DFT results

Q: What does MACE-MPA-0 (machine-learned potential) give for NiAs-type RhBi in P63/mmc?
A: The unit-cell volume is 85.46 Å³ and the number of formula units Z is 2.

Task: estimate the r²SCAN+U result for Ga2CrO5 in C2/m.
Answer: volume of the unit cell 1614 Å³ and number of formula units Z 20

Q: What does DFT (r2SCAN) give for tetragonal RhIrAl2 in P4/mmm, No. 123?
A: The conventional cell volume (Z = 1) is 53.20 Å³ and the volume per atom is 13.30 Å³.

Q: What does DFT (r2SCAN) give for tetragonal Be2GeSe4 in I-4, No. 82?
A: The conventional cell volume is 289.1 Å³ and the number of formula units Z is 2.

Task: estimate the PET-OMat-S (machine-learned potential) result for triclinic SbAsNb2O8 in P1, No. 1.
Answer: volume of the unit cell (12 atoms) 166.4 Å³ and volume per atom 13.87 Å³

Task: estimate the DFT (r2SCAN) result for trigonal MgZnSeS in P3m1, No. 156.
Answer: volume of the unit cell (4 atoms) 91.16 Å³

Q: What does DFT (PBEsol) give for In6AlN7 in I4/mmm?
A: The unit-cell volume is 337.6 Å³, the number of formula units Z is 2 and the volume per atom is 12.06 Å³.

Q: What does DFT (r2SCAN) give for cubic Fe11Co2Pt3 in Pm-3m, No. 221?
A: The unit cell volume (16 atoms) is 202.2 Å³.

Q: What does DFT (PBEsol) give for cubic AuIn2 in Fm-3m, No. 225?
A: The volume of the unit cell (12 atoms) is 279.7 Å³.

Q: What does hybrid DFT (HSE06) give for BaHfN2 in I-42d?
A: The volume of the unit cell is 306.0 Å³ and the number of formula units Z is 4.

Task: estimate the DFT (r2SCAN) result for orthorhombic OsTeS in Pmn21, No. 31.
Answer: volume of the unit cell (Z = 2) 116.0 Å³

Task: estimate the PET-OMat-S (machine-learned potential) result for tetragonal La3Fe2N3P2 in I4/mmm, No. 139.
Answer: cell volume 308.1 Å³ and number of atoms in the cell 20

Task: estimate the DFT (PBEsol) result for trigonal GeVCSn in P3m1, No. 156 (remark: not the ground state).
Answer: volume of the unit cell (Z = 1) 70.78 Å³

Q: What does DFT (PBE) give for orthorhombic La3Rh6Co2B6 in Fmmm, No. 69?
A: The cell volume V (68 atoms) is 921.4 Å³ and the volume per atom is 13.55 Å³.

Q: What does SevenNet-l3i5 (machine-learned potential) give for In3ScO6 in R3?
A: The unit cell volume (hexagonal axes, 30 atoms) is 388.1 Å³ and the volume per atom is 12.94 Å³.

Task: estimate the r²SCAN+U result for Pb3NiF4 in P-43m.
Answer: volume of the conventional unit cell 147.0 Å³ and number of formula units Z 1

Q: What does r²SCAN+rVV10 give for orthorhombic Tl2Zn3Te4 in Ibam, No. 72?
A: The unit cell volume is 1075 Å³ and the number of atoms in the cell is 36.

Task: estimate the r²SCAN+rVV10 result for monoclinic IrSiS in P21/c, No. 14.
Answer: cell volume (12 atoms) 189.8 Å³

Task: estimate the DFT (r2SCAN) result for monoclinic ZrNi5B2 in P21/m, No. 11.
Answer: cell volume 166.9 Å³ and number of formula units Z 2

Q: What does r²SCAN+rVV10 give for orthorhombic CoSeCl in Pmmn, No. 59?
A: The volume of the unit cell (6 atoms) is 113.2 Å³ and the volume per atom is 18.87 Å³.

Task: estimate the hybrid DFT (HSE06) result for KHgSb in P63/mmc.
Answer: volume of the conventional unit cell 212.2 Å³ and number of formula units Z 2

Q: What does r²SCAN+rVV10 give for trigonal TlSrPuCl6 in P-31c, No. 163?
A: The cell volume (Z = 2) is 598.9 Å³.

Q: What does HSE03 give for monoclinic HfSnGe2O8 in Cm, No. 8?
A: The unit cell volume is 288.8 Å³ and the number of formula units Z is 2.

Task: estimate the DFT (r2SCAN) result for Ruddlesden–Popper K3Cd2F7.
Answer: volume of the conventional unit cell 423.8 Å³ and number of atoms in the cell 24

Task: estimate the DFT (r2SCAN) result for rhombohedral Pd5In in R32, No. 155.
Answer: unit cell volume (hexagonal axes, Z = 3) 281.4 Å³

Task: estimate the DFT (r2SCAN) result for rhombohedral BaBiNiRuO6 in R3, No. 146.
Answer: unit cell volume (hexagonal axes) 385.8 Å³ and number of atoms in the cell 30

Task: estimate the MS-B86bl result for tetragonal Ti2Ge in I4/mcm, No. 140.
Answer: unit cell volume (Z = 4) 195.1 Å³ and volume per atom 16.26 Å³

Q: What does DFT (PBE) give for rhombohedral Cd2Zn3S5 in R3m, No. 160?
A: The cell volume (hexagonal axes, 30 atoms) is 679.2 Å³.

Task: estimate the PET-OMAD-S (machine-learned potential) result for rhombohedral AgCu5Al2 in R-3m, No. 166.
Answer: conventional cell volume (hexagonal axes, Z = 3) 305.7 Å³

Q: What does rVV10 give for trigonal H2Sb2ZrO6 in P-3m1, No. 164 (remark: doubtful: it relaxed to a cell whose proportions differ from the given one's by over 8%)?
A: The unit cell volume is 168.9 Å³, the number of formula units Z is 1 and the volume per atom is 15.35 Å³.

Task: estimate the DFT (PBEsol) result for cubic dititanium carbide.
Answer: volume of the unit cell 624.5 Å³ and number of formula units Z 16

Task: estimate the DFT (r2SCAN) result for cubic La3YO4F4 in P-43m, No. 215.
Answer: unit cell volume 181.0 Å³ and number of formula units Z 1